First-principles data

Calculations on tetragonal Nb5Cr4Mn [No. 123] with DFT (r2SCAN) yield a convex hull distance ΔE_hull of 143 meV per atom, a crystal binding energy relative to isolated atoms of 4.80 eV/atom, an electronic DOS g(E_F) of 0.78 per eV per atom, a γ_band of 18.5 mJ/(mol K²) and a crystallographic density D_x of 8.16 g/cm^3.